First-principles data

Compound & Symmetry & Case & Functional & Result \\
\hline
CeCsI$_6$In$_2$ & R3 & - & r2SCAN+U & μ$_{0M}$ 0.023 T \\
cubic La$_2$O$_3$ & Ia$\bar{3}$ & oxygen self-interstitial (O$_\text{i}$), in the growth that favours it most & r2SCAN with HSE06 band edges & formation energy at the VBM for charge state +1 1.09 eV; formation energy at the VBM for charge state 0 1.47 eV; formation energy at the VBM for charge state -1 3.26 eV; formation energy at the VBM for charge state -2 4.43 eV \\
C$_3$W$_2$Yb$_2$ & C2/m & - & DFT-r2SCAN & principal component of the electric field gradient at the tungsten site -15.5 ×10²¹ V/m²; EFG asymmetry (W) 0.86 \\
NbSe$_6$Sn$_2$ & C2/m & - & DFT-PBEsol & calculated bandgap 0.00 eV \\
Y2Ti3Sn4 & Pnma & - & DFT-r2SCAN & m(Y) 0.05 μB \\
Ga$_2$MgPt$_9$ & P4/mmm & - & DFT-r2SCAN & mean imaginary dielectric constant ε₂ due to interband transitions at wavelengths of 800 to 2500 nm 35 \\
In2Ga2Al2Sb5As & P1 & - & DFT-HSE06 & calculated bandgap 0.86 eV \\
Al$_{11}$LaMnO$_{19}$ & P6$_3$mc & - & r2SCAN+U & enthalpy of formation -3.37 eV per atom \\